First-principles data

crystal, symmetry, case, functional, remark, surface energy γ [J m⁻²]
tetragonal Ti2TaSi2, P4/mbm, (211) facet, r2SCAN meta-GGA, -, 2.33
Sc6InS4, Cmcm, "(001) surface, ending in half a plane of Sc over S", r2SCAN meta-GGA, -, 1.14
orthorhombic K5ThF9, Cmc21, (011) facet, r2SCAN+rVV10, -, 0.46
Y5Al, P4/mmm, "(100) surface, ending in half a plane of Y2Al over 3 Y", r2SCAN meta-GGA, -, 1.17
RhCu3Be4, Im-3m, (310) surface, r2SCAN meta-GGA, -, 2.19
hexagonal CaNi4B, P6/mmm, "(10-11) facet, terminated by half a plane of Ca over Ni", r2SCAN meta-GGA, -, 1.89
trigonal MgZnSnSb2Te, P3m1, (10-10) facet, r2SCAN+rVV10, -, 0.58
monoclinic BaAgBiS3, P21/m, "(100) facet, t_film = 8.2 Å", DFT (PBEsol), -, 0.53
HfNiGe, Pnma, "(013) surface, no spin", r2SCAN meta-GGA, -, 2.03
tetragonal Ag2Zn, I4/mmm, "(101) facet, terminated by Ag over Zn", r2SCAN meta-GGA, -, 1.07
hexagonal Zr5Sn3P, P63/mcm, (10-12) facet, r2SCAN meta-GGA, -, 1.64
monoclinic ordered In0.25Ga0.75P0.5As0.5, Cm, "(010) facet, t_film = 6.0 Å", r2SCAN meta-GGA, -, 0.79
trigonal Na2Ti3N4, P-3m1, (01-14) facet, r2SCAN meta-GGA, -, 0.77
hexagonal NaTaSe2, P63/mmc, (0001) facet, r2SCAN+rVV10, -, 0.78
orthorhombic VO2F, P212121, (010) facet, r2SCAN+rVV10, perhaps lowered by a distortion, 0.69
tetragonal Ti2Si, I4/mcm, (110) facet, DFT (PBEsol), -, 2.70
CaIrIn2, Cmcm, "(001) surface, 8.0 Å film", r2SCAN meta-GGA, -, 1.02
RuNbO4, I41md, (112) surface, r2SCAN meta-GGA, -, 1.50
tetragonal CoGa2, P4/mmm, (101) facet, r2SCAN meta-GGA, -, 1.52
FeCu2Al4, R-3m, "(11-20) surface, 10.2 Å film", DFT (PBEsol), -, 1.55
cubic MnSc2O4, Fd-3m, (100) facet, r2SCAN meta-GGA, may be polar, 1.59
tetragonal Bi2CuO4, P4/ncc, "(110) facet, terminated by half a plane of Bi over 2 O", r2SCAN meta-GGA, -, 0.63
monoclinic Ti2Te3, C2/m, "(100) facet, t_film = 6.0 Å", HSE06 hybrid DFT, doubtful: it includes the strain energy of another functional's geometry, 0.05
stannite Ag2CdGeSe4, -, "(100) facet, t_film = 5.9 Å", r2SCAN meta-GGA, -, 0.51
cubic ordered Cd0.25Zn0.75O, P-43m, (211) facet, r2SCAN+rVV10, -, 1.41
tetragonal Sr4Au2N, I4/mmm, "(100) facet, t_film = 7.6 Å", HSE06 hybrid DFT, doubtful: it includes the strain energy of another functional's geometry, 0.46
monoclinic Sr4Cu2Al3, C2/m, "(010) facet, t_film = 4.0 Å", r2SCAN meta-GGA, -, 0.72
Cs3TlBi2, Ibam, (031) surface, r2SCAN+rVV10, -, 0.27
Mg2Zr5O12, P-1, (02-1) surface, r2SCAN meta-GGA, -, 1.14
tetragonal TiOS, I4/m, (110) facet, r2SCAN+rVV10, -, 0.64
tetragonal MgCd2BeTe4, I-4, (110) facet, DFT (PBEsol), -, 0.33
orthorhombic Sc3CoAs2, Pnma, "(101) facet, without spin polarization", r2SCAN meta-GGA, -, 1.23